Computed values

HSE06 predicts that ZnRhYSi2 [I-4m2, no. 119] has a calculated VBM–CBM gap of 0.00 eV.
SOGGA11-X gives CdNa2SiSeS3 [Cmc21, no. 36] a calculated VBM–CBM gap of 5.13 eV.
HSE06 predicts that CaSb2O4 [C2/m, no. 12] has a calculated VBM–CBM gap of 3.67 eV.
HSE06 predicts that KSb2O8P [C2/c, no. 15] has a calculated VBM–CBM gap of 4.41 eV.
HSE06 gives LiZn(CO3)(OH) [Pmn21, no. 31] a calculated VBM–CBM gap of 5.93 eV.
HISS predicts that RhNb [P2/m, no. 10] has a calculated VBM–CBM gap of 0.00 eV. Experimentally, RhNb (L1_0, P4/mmm) has a band gap of 0 eV (a metal, no gap).
HSE06 gives Ta2Lu3Y3O14 [C2, no. 5] a calculated VBM–CBM gap of 5.03 eV.
r2SCAN gives GaTlRb2Cl6 [P4/mmm, no. 123] a calculated VBM–CBM gap of 0.00 eV.
PBEsol predicts that Ga2SbB2As5 [Imm2, no. 44] has a calculated VBM–CBM gap of 0.00 eV.
r²SCAN+U predicts that Co3Cu5Sr6Ba2O24 [P2, no. 3] has a calculated VBM–CBM gap of 0.00 eV.
HSE12 gives NbZrGe [P4/nmm, no. 129] a calculated VBM–CBM gap of 0.00 eV.
HSE06 predicts that C9H4Ag2N2O3 [C2/c] has a calculated VBM–CBM gap of 2.51 eV.
HSE06 predicts that C4H12Cu3N20 [P-1, no. 2] has a calculated VBM–CBM gap of 2.44 eV.
HSE06 gives MnSr2SbO6 [I4/m, no. 87] a calculated VBM–CBM gap of 2.01 eV.
HSE06 gives SrCa2Zn3 [P4/mmm] a calculated VBM–CBM gap of 0.00 eV.
GFN1-xTB (tight binding) predicts that SnSi4Ge4C [Cm, no. 8] has a calculated VBM–CBM gap of 0.00 eV.